{"formula": "PbTe2", "sg": "#140", "xc": "GFN1-xTB (tight binding)", "unit-cell volume [Å³]": 332.2, "number of formula units Z": 4}
{"formula": "L12 Ni3Co", "sg": "Pm-3m", "xc": "HISS", "volume of the conventional unit cell (4 atoms) [Å³]": 44.33}
{"formula": "Ge2Sb2S5", "sg": "#8", "xc": "PBEsol", "volume of the unit cell (Z = 2) [Å³]": 402.3}
{"formula": "B2 CoSi", "xc": "r2SCAN+rVV10", "cell volume V (Z = 1) [Å³]": 20.98}
{"formula": "Zn6SeTe5", "sg": "P1", "xc": "PBEsol", "unit cell volume (Z = 1) [Å³]": 323.4, "volume per atom [Å³]": 26.95}
{"formula": "LiAgPd2F8", "sg": "#65", "xc": "r2SCAN", "conventional cell volume [Å³]": 315.4, "number of formula units Z": 2}
{"formula": "Sr3Ge2O7", "sg": "#11", "xc": "r2SCAN+rVV10", "cell volume [Å³]": 374.2, "number of formula units Z": 2}
{"formula": "Zr2CIn MAX phase", "sg": "#194", "xc": "r2SCAN", "unit cell volume [Å³]": 147.3, "number of formula units Z": 2, "volume per atom [Å³]": 18.42}
{"formula": "Y2GeSiO7", "sg": "#6", "xc": "MACE-MPA-0 (machine-learned potential)", "unit cell volume (Z = 2) [Å³]": 304.3, "volume per atom [Å³]": 13.83}
{"formula": "α-LiAlO2", "xc": "PBEsol", "unit cell volume (hexagonal axes, Z = 3) [Å³]": 96.77}
{"formula": "α-Ta2C", "sg": "P-3m1", "xc": "PW91", "volume of the unit cell [Å³]": 41.88, "number of formula units Z": 1}
{"formula": "NaPS2", "sg": "#160", "xc": "HSE06", "unit cell volume (hexagonal axes, Z = 3) [Å³]": 221.4, "volume per atom [Å³]": 18.45}
{"formula": "Ni3Zn3Al", "sg": "#166", "xc": "PET-OMat-S (machine-learned potential)", "unit-cell volume (hexagonal axes) [Å³]": 280.5, "number of formula units Z": 3}
{"formula": "WTa3", "sg": "Cmmm", "xc": "LDA", "volume of the unit cell [Å³]": 133.3, "number of formula units Z": 2}
{"formula": "Ba2Al7Sn", "sg": "#115", "xc": "optPBE-vdW", "cell volume V [Å³]": 250.5, "number of atoms in the cell": 10, "volume per atom [Å³]": 25.05}
{"formula": "Ca4Te3I2", "sg": "C2/m", "xc": "r2SCAN+rVV10", "cell volume [Å³]": 637.4, "number of formula units Z": 2}